- triclinic CuVP₂S₆ (P1): r2SCAN+rVV10 E_exf 18.8 meV/Å², E_exfoliation 58 meV per atom, vacuum level difference between the two sides of the monolayer 0.62 eV, net magnetisation M of the isolated layer 2 μB per formula unit
- double perovskite Nd₂MgIrO₆: r2SCAN maximum atomic-sphere spin moment excluding 4f moments 0.45 μ_B, energy difference E_non-AM − EAM between the most stable non-altermagnetic and altermagnetic orders -5.5 meV per magnetic atom